r²SCAN with spin–orbit coupling gives valence-band holes in orthorhombic Ga2S3 (Imm2) a thermoelectric power (TEP) at 300 K with doping of 1e+18 per cubic centimetre of 577 μV K⁻¹, a thermoelectric power (TEP) at 300 K with doping of 1e+19 per cubic centimetre of 380 μV K⁻¹, a thermoelectric power (TEP) at 300 K with doping of 1e+20 per cubic centimetre of 194 μV K⁻¹ and a thermoelectric power (TEP) at 300 K with doping of 1e+21 per cubic centimetre of 64 μV K⁻¹. r²SCAN gives hexagonal Zn2Sn3O8 (P6_3mc) a ΔE_hull of 84 meV atom⁻¹, an atomisation energy per atom of 4.44 eV atom⁻¹, a density of 6.49 g/cm³ and a formation energy with SOC of -1.708 eV atom⁻¹. r²SCAN predicts that orthorhombic Y3AlO6 (Cmc2_1) has a second-order elastic constant C44 of 65.3 GPa, a second-order elastic constant C55 of 58.6 GPa and a second-order elastic constant C66 of 52.9 GPa. r²SCAN gives Ba4MgSi2N6 (Fddd) a shear elastic modulus of 31.2 GPa, an elastic modulus (E) of 83.0 GPa, a Poisson's ratio ν of 0.33, a density of 5.18 g/cm³, a K of 79.7 GPa and a universal anisotropy index A^U of 2.1. r²SCAN+U predicts that a neutral H vacancy in NaFe3(SO4)2(OH)6 (C2) (site 4c at 0.01 0.28 0.69, H-rich) has an energy of formation of 2.69 eV. LDA gives tetragonal I (I4/mmm) (remark: doubtful) an average electron speed at the Fermi level of 13.71 10⁵ m/s. r²SCAN+rVV10 predicts that cubic LaZn(100)/fcc Pt(100) has a work per unit area to separate the interface into two free surfaces of 4.82 J m-2, a minimum distance across the interface d_min of 2.44 angstrom and a contact potential difference Φ(LaZn) − Φ(Pt) of -1.72 eV. r²SCAN+rVV10 gives InBr (Cmcm) a second-order elastic constant C11 of 29.3 GPa, a second-order elastic constant C12 of 14.3 GPa, a second-order elastic constant C13 of 21.8 GPa, a second-order elastic constant C22 of 33.9 GPa, a second-order elastic constant C23 of 12.9 GPa and a second-order elastic constant C33 of 30.6 GPa. r²SCAN+rVV10 gives rhombohedral VBSe3 (R-3) a principal EFG component V_zz at the V site of 1.61 ×10²¹ V/m², a (V_xx − V_yy)/V_zz at the V site of 0.00, a magnitude of the V quadrupole coupling constant of 2.02 MHz, a highest nuclear quadrupole resonance frequency of vanadium of 0.433 MHz, a principal EFG component V_zz at the B site of -1.21 ×10²¹ V/m² and a (V_xx − V_yy)/V_zz at the B site of 0.00. r²SCAN+rVV10 gives monoclinic Bi4As3Te (Pm) a free-carrier plasma frequency of 4.41 eV, a Fermi velocity v_F (rms) of 7.55 ×10⁵ m/s, a resistivity–mean free path product (ρλ) of 21.2 ×10⁻¹⁶ Ω m², a lowest plasma frequency ω_p of 3.82 eV, a largest principal plasma frequency of 5.39 eV and a resistivity–mean free path product along the best axis of 15.3 ×10⁻¹⁶ Ω m². r²SCAN gives a (100) surface slab of YNiSiN (~7 Å thick, indexed on the ordered crystal's axes, outermost Ni replaced by Co) a density of states within about 0.2 eV of the Fermi energy of 0.361 states/eV per atom. r²SCAN gives monoclinic Ba3Au4Al2 (C2/m) a real permittivity ε′ at 633 nm of -4.3 and an Im(ε) at 633 nm of 11.